PtSeS (space group F-43m) by r2SCAN+rVV10 → electron density-of-states effective mass 0.738 m0, minimum directional electron effective mass 0.35 m0, electron effective mass in the heaviest direction 0.349 m0, energy separation to the next conduction band at the CBM 0.07 eV, valence-band DOS effective mass 15.179 m0, smallest principal effective mass of holes 2.542 m0
zinc blende boron arsenide, under 6 GPa by DFT (PBEsol) → unit cell dimension a 4.718 Å, mass per unit volume 5.421 g cm⁻³, average nearest-neighbor distance ⟨d_NN⟩ 2.043 Å, d_min(As–first shell) 2.043 Å, distance from arsenic to the furthest atom in its first coordination sphere 2.043 Å, change in cell volume -3.849 %; vs observed: BAs (zincblende, F-43m) at ambient pressure: a = 4.78 Å (298 K), density 5.22 g/cm³ (300 K)